DFT results

a learned potential, quasi-harmonic to first order, at constant pressure, on a structure that the potential relaxed and DFT didn't run on YGe [Pnma] finished: heat capacity at constant pressure at 300 K by a learned potential = 48.2 J/(mol K)
PBEsol run on delafossite CuAlO2 [R-3m] finished: lowest optical phonon at the zone centre (negative if imaginary) = 154.8 cm⁻¹, mean linear thermal expansion coefficient at 300 K = 6.564 10⁻⁶/K, thermal expansion coefficient across the c axis at 300 K = 9.050 10⁻⁶/K, mean Grüneisen parameter at 300 K = 1.155, heat capacity at constant pressure at 300 K = 71.36 J/(mol K), entropy at 298.15 K = 65.20 J/(mol K) [lab value: linear thermal expansion coefficient 11 10⁻⁶/K (delafossite, along a), linear thermal expansion coefficient 4.1 10⁻⁶/K (delafossite, along c, 298 to 1273 K), standard entropy 67 J/(mol K) (298 K)]